Calculated properties

HSE06 run on TiZrBa2O6 (No. 225), nitrogen at the oxygen position finished: transition level above valence band (+3/+2) = 1.07 eV, transition level below conduction band (+3/+2) = 2.80 eV, transition level above valence band (0/-1) = 1.59 eV, transition level below conduction band (0/-1) = 2.27 eV
r2SCAN+rVV10 run on SnScTlCl6 (No. 149) finished: field gradient Vzz (Sn) = 2.30 ×10²¹ V/m², field gradient's asymmetry (Sn) = 0.00, field gradient Vzz (Cl) = -5.92 ×10²¹ V/m², field gradient's asymmetry (Cl) = 0.25, quadrupole coupling size (Cl) = 11.7 MHz, highest NQR line (Cl) = 5.91 MHz
r2SCAN's bands and phonons, by Fröhlich's formula run on Mg2PN3 (Cmc21) finished: Fröhlich coupling α of the more strongly coupled carrier, with r2SCAN's phonons = 2.1
r2SCAN run on RhCa2O4 (No. 65) finished: largest spin moment within a sphere = 0.52 μB
r2SCAN+U run on GaY3O6 (No. 148), spin polarization neglected finished: density = 5.34 g/cm³
r2SCAN run on W2AlSi (P4mm) finished: resistivity times mean free path along worst axis = 58.2 ×10⁻¹⁶ Ω m²
r2SCAN run on RuV (No. 51) finished: energy of formation = -0.32 eV per atom
r2SCAN+SOC run on Sn2Sb2Te4S (No. 164) (remark: The undoped crystal's own electrons and holes change the coefficient by 10 μV/K or more up to 10¹⁸ per cm³ at 300 K, up to 10¹⁹ at 600 K and up to 10²⁰ at 900 K, and the second set's often at heavier doping and lower temperature too. Those values hang on the gap, and on giving electrons and holes the same relaxation time. r2SCAN usually makes a gap too narrow. HSE06 gives these bands a gap of 0.11 eV) finished: undoped Seebeck coefficient (c, 600 K) = 204 μV/K
r2SCAN+U run on Cu3FeCmTi3O12 (No. 148) finished: site moments (Cu) = -0.68 μB, site moments (Fe) = 4.00 μB, site moments (Cm) = 6.61 μB
r2SCAN+rVV10 with HSE06 band edges run on AgRbSe4 (No. 19), iodine at the selenium position, 4a site, fractional coordinates 0.19, 0.86, 0.1, growth limit where the defect forms most readily finished: formation energy with Fermi level in mid gap = 1.29 eV
PBEsol run on Ag2LiPS4 (No. 121) (remark: without LO-TO splitting) finished: top optical phonon = 496 cm⁻¹
r2SCAN run on Sn3Pt4Ca2 (No. 64) finished: resistivity times mean free path along worst axis = 20.3 ×10⁻¹⁶ Ω m²
r2SCAN+U+rVV10 run on CuCsCl3 (No. 178) finished: quadrupole coupling size (Cu) = 85.6 MHz, highest NQR line (Cu) = 42.8 MHz
rVV10 run on Pt3VS3Se5 (No. 8), nitrogen at the sulfur position (site 1 of 3), 11.1% N doping finished: lattice constant a = 12.64 Å, lattice constant b = 3.639 Å, lattice constant c = 12.66 Å, mean distance from the doped site to its 3 nearest neighbours = 2.166 Å, change in volume per atom = -1.429 %
r2SCAN run on Pa2Pb2O7 (No. 65) finished: energy of formation = -2.92 eV per atom
r2SCAN run on Ga3Au4AgSr2 (No. 115) finished: bulk modulus = 76 GPa